Calculated properties

With DFT-r2SCAN, we obtain for Al$_{2}$Cr$_{3}$TaC$_{2}$ (P3m1) a main component V$_{zz}$ of the EFG tensor at Ta of 20.7 ×10²¹ V/m², a η$_{Q}$(Ta) of 0.12, an absolute value of the nuclear quadrupole coupling constant of tantalum of 1586 MHz and a highest Ta NQR frequency of 339 MHz.
Calculations on Zn$_{3}$PdMg$_{4}$ (P4/mmm) with DFT-r2SCAN yield a main component V$_{zz}$ of the EFG tensor at Pd of 1.62 ×10²¹ V/m², a η$_{Q}$(Pd) of 0.00, an absolute value of the nuclear quadrupole coupling constant of palladium of 25.9 MHz and a highest Pd NQR frequency of 7.76 MHz.